* barium hafnium vanadium sulfide Ba2HfVS6 in Fm-3m, no. 225: r²SCAN density 5.02 g/cm3
* nickel scandium selenide NiSc2Se5 in P-6m2, no. 187: r²SCAN+rVV10 density 5.06 g/cm3, ΔE vs. competing phases 143 meV atom⁻¹, cohesive energy (E_coh) 4.58 eV per atom, density of states at the Fermi level 0.25 per eV per atom
* La-Pb compound La4Pb3 in I-43d, no. 220: r²SCAN+rVV10 density 8.14 g/cm3, ΔE vs. competing phases -31 meV atom⁻¹, cohesive energy (E_coh) 4.59 eV per atom, density of states at the Fermi level 0.05 per eV per atom
* Mg7CdO8 in R-3m: r²SCAN density 4.385 g/cm3, mean nearest-neighbor separation 2.119 angstrom, a 3.006 angstrom, lattice parameter c 59.60 angstrom, mean Cd-site bond distance (CN = 6) 2.320 angstrom
* Ca-Ag-Au-Zn compound CaAgAu2Zn4 in R-3m, no. 166: r²SCAN density 9.12 g/cm3
* Mg2AuIn2 in I4/mmm: r²SCAN (remark: elastically unstable) density 7.32 g/cm3
* amorphous Ti30Si26Ta25Nb19 oxide: r²SCAN+rVV10 (remark: a learned potential made the glass) density 4.401 g/cm3, Young's modulus 75.822 GPa, average cation coordination number 5.011, mean bond distance 1.856 angstrom, energy of formation -3.029 eV per atom
* Cs2SbBr6 in Fm-3m, no. 225: HSEsol density 4.58 g/cm3, ΔE vs. competing phases -7 meV atom⁻¹
* cobalt rhodium arsenide CoRhAs in Pnma, no. 62: PBEsol density 10.22 g/cm3, ΔE vs. competing phases 138 meV atom⁻¹, density of states at the Fermi level 0.71 per eV per atom
* a-Nb4.8Ta1.6Te25.8O67.7: r²SCAN+rVV10 (remark: a learned potential made the glass) density 5.521 g/cm3, Young's modulus 49.713 GPa, average cation coordination number 4.385, mean bond distance 1.967 angstrom, energy of formation -1.492 eV per atom
* AuTaWTe4I in C2/m, no. 12, spin polarization neglected: r²SCAN+rVV10 density 8.82 g/cm3, cohesive energy (E_coh) 4.17 eV per atom, density of states at the Fermi level 0.275 per eV per atom
* Mg11Mn7Fe2GaRhSnGe7O40 in R3m: r²SCAN+U density 4.91 g/cm3
* amorphous Si59B23Al13Zr5 oxynitride with 58% N: r²SCAN+rVV10 (remark: a learned potential made the glass) density 2.816 g/cm3, Young's modulus 153.219 GPa, average cation coordination number 3.887, mean bond distance 1.707 angstrom, energy of formation -1.788 eV per atom
* a-In30.3Sn8.1O61.6: r²SCAN+rVV10 (remark: a learned potential made the glass) density 6.768 g/cm3, Young's modulus 104.052 GPa, average cation coordination number 5.667, mean bond distance 2.137 angstrom, energy of formation -1.766 eV per atom
* Sc-Fe-Be compound Sc4FeBe in P2/m, no. 10: r²SCAN density 3.44 g/cm3, ΔE vs. competing phases 125 meV atom⁻¹, cohesive energy (E_coh) 4.05 eV per atom, density of states at the Fermi level 0.86 per eV per atom
* a-Si15.2Al12.2Y9.6O63: a learned potential density 3.272 g/cm3, number density of atoms 75.279 atoms/nm³, average cation coordination number 4.775